{"compound": "CeSb₃S₆", "space_group": "P2₁/m", "method": "r2SCAN+rVV10", "E_above_hull [meV/atom]": 10, "E_coh per atom [eV atom⁻¹]": 3.96, "crystal density [g/cc]": 4.59, "SOC-corrected formation energy [eV atom⁻¹]": -0.831}